r²SCAN run on Hf5NbRu4 in P4/mmm, #123, Mössbauer signal from 99Ru nuclei finished: mean isomer shift δ with respect to metallic ruthenium = -0.09 mm/s